nickel rhenium oxide (NiReO4) [P21/c] / r2SCAN+U / D_calc: 8.03 g/cm3 / E_hull (compound itself excluded from the hull): 66 meV per atom / N(EF): 0.28 per eV per atom
MgTi2O2(AsO4)2 [P21/c] / DFT (r2SCAN) / D_calc: 3.80 g/cm3 / E_hull (compound itself excluded from the hull): 10 meV per atom / cohesive energy of the solid: 5.40 eV atom⁻¹
Ca-Cu compound CaCu2 [Imma] / DFT (r2SCAN) / D_calc: 5.09 g/cm3 / E_hull (compound itself excluded from the hull): 21 meV per atom / cohesive energy of the solid: 3.38 eV atom⁻¹ / N(EF): 0.36 per eV per atom
double perovskite Ca2FeWO6 / DFT-PBE / D_calc: 5.82 g/cm3 / E_hull (compound itself excluded from the hull): 50 meV per atom / cohesive energy of the solid: 5.96 eV atom⁻¹ / N(EF): 0.29 per eV per atom
uranium rhodium boride (U2Rh6B) [Fm-3m] / DFT (r2SCAN) / D_calc: 13.36 g/cm3 / E_hull (compound itself excluded from the hull): -51 meV per atom / cohesive energy of the solid: 6.27 eV atom⁻¹ / N(EF): 1.26 per eV per atom
WP [P63/mmc] / DFT (r2SCAN) / D_calc: 12.35 g/cm3 / cohesive energy of the solid: 6.02 eV atom⁻¹ / N(EF): 0.354 per eV per atom [expt.: WP (MnP type, Pnma): density 12.06 g/cm³ (direct density measurement)]
chalcopyrite copper aluminium ditelluride / r2SCAN+rVV10 / D_calc: 5.31 g/cm3 / E_hull (compound itself excluded from the hull): -32 meV per atom / cohesive energy of the solid: 3.62 eV atom⁻¹ [expt.: density 5.5 g/cm³ (chalcopyrite)]
La3MnAsO3Te [P4/nmm] / DFT (r2SCAN) / D_calc: 6.34 g/cm3 / cohesive energy of the solid: 6.00 eV atom⁻¹
BePdS2 [P-4m2] / DFT (r2SCAN) / D_calc: 4.49 g/cm3 / E_hull (compound itself excluded from the hull): 17 meV per atom / cohesive energy of the solid: 4.28 eV atom⁻¹
RhAsS [P213] / DFT (r2SCAN) / D_calc: 7.12 g/cm3 / E_hull (compound itself excluded from the hull): 7 meV per atom / cohesive energy of the solid: 4.49 eV atom⁻¹ [expt.: RhAsS (pyrite type, Pa-3): density 7.22 g/cm³ (298 K, X-ray density)]
magnesium vanadium nitride (Mg2V3N5) [P-1] / DFT (r2SCAN) / D_calc: 4.91 g/cm3 / E_hull (compound itself excluded from the hull): 87 meV per atom / cohesive energy of the solid: 5.29 eV atom⁻¹
lithium nickel iron oxide (LiNiFe4O8) [R3m] / DFT (r2SCAN) / D_calc: 4.85 g/cm3 / E_hull (compound itself excluded from the hull): 64 meV per atom / cohesive energy of the solid: 4.99 eV atom⁻¹ / N(EF): 0.39 per eV per atom